DFT results

Rh2Sn (Pnma) by DFT (r2SCAN) -> unit cell volume 189.1 Å³, number of atoms in the cell 12
HgIF (I212121) by HSE06+D3 -> unit cell volume 353.2 Å³, number of formula units Z 4
tetragonal Cu-Au-Al compound CuAu₆Al (P4/mmm, no. 123) by MACE-MPA-0 (machine-learned potential) -> unit cell volume (8 atoms) 135.6 Å³
cubic Li-Rh-Ga compound LiRh₂Ga (Fm3̄m, no. 225) by GAM -> unit cell volume 214.1 Å³, number of formula units Z 4